Crystal	Space group	Theory	Result
Ba3Rh3In	No. 63	r²SCAN	unit cell volume (Z = 4) 768.9 Å³
Ti2Cl	No. 166	r²SCAN+rVV10	unit-cell volume (hexagonal axes, 18 atoms) 326.9 Å³
Rb4SrU3O12	Im-3m	r²SCAN	volume of the conventional unit cell (Z = 2) 674.8 Å³
ZrTi2CuGa2	No. 139	MACE-MPA-0 (machine-learned potential)	volume of the unit cell (Z = 4) 391.6 Å³
Ti3MoSi2	No. 42	rVV10	unit cell volume 367.0 Å³; number of formula units Z 4
Cs2CdSnBr6	Fm-3m	GGA-PBEsol	unit cell volume (Z = 4) 1422 Å³
indium(I) bromide (InBr)	No. 225	r²SCAN	unit cell volume (8 atoms) 291.0 Å³
SrSiVSbO8	No. 143	GGA-PBEsol	volume of the unit cell (12 atoms) 155.3 Å³
B2Al3N4P	No. 119	PET-OMAD-S (machine-learned potential)	volume of the conventional unit cell 196.1 Å³; number of formula units Z 2
RuCuO3	Pmmm	GGA-PBEsol	conventional cell volume (5 atoms) 55.02 Å³; volume per atom 11.00 Å³
CaYCd2	No. 225	SevenNet-l3i5 (machine-learned potential)	conventional cell volume (Z = 4) 434.2 Å³
TiCoNiAl	No. 131	PET-OMat-S (machine-learned potential)	unit cell volume 101.2 Å³; number of formula units Z 2
Ga3Al3P5Sb	No. 156	optB88-vdW	volume of the unit cell (Z = 1) 266.6 Å³
TaMo2	No. 139	GGA-PBE	cell volume 98.94 Å³; number of formula units Z 2
Mo3Ir3Ga	P63/m	r²SCAN+rVV10	volume of the unit cell 204.7 Å³; number of atoms in the cell 14
SbSeBr	P63mc	PET-OMat-S+D3(BJ) (machine-learned potential)	unit cell volume 177.5 Å³; number of formula units Z 2